DFT results

Q: What does r2SCAN+rVV10 give for LiCu2TaTe4 (P-42m) (temperature: 300)?
A: The lattice thermal conductivity along [001] at 300 K obtained by solving the BTE with r2SCAN force constants is 3.22 W/mK.